Computed values

Calculations on the Ba-Ca-Au-Zn compound BaCaAu2Zn2 in P-3m1, no. 164 with r2SCAN yield a PDOS(EF) of barium 5d orbitals per eV per atom of Ba of 0.90, a PDOS(EF) of calcium 3d orbitals per eV per atom of Ca of 0.55, a PDOS(EF) of gold 5d orbitals per eV per atom of Au of 0.042 and a PDOS(EF) of zinc 3d orbitals per eV per atom of Zn of 0.004.

With r2SCAN, we obtain for cubic Li3Bi a maximum phonon frequency of 402 cm⁻¹, a highest zone-centre LO frequency of 317 cm⁻¹, an average phonon wavenumber of 215 cm⁻¹, a θD (from mean phonon frequency) of 412 K, a widest phononic band gap of 51 cm⁻¹ and a ZPE of 39.9 meV per atom.

Calculations on LiUBrF4 in C2/m, no. 12 with HSE06 yield a calculated bandgap energy of 3.2 eV.

With r2SCAN, we obtain for monoclinic LiYO2 (calculated at 600 K) a median mean free path of heat-carrying phonons of 14 nm, a median group velocity of heat-carrying phonons of 3.2 km/s and a median phonon scattering time for heat-carrying modes of 4.1 ps.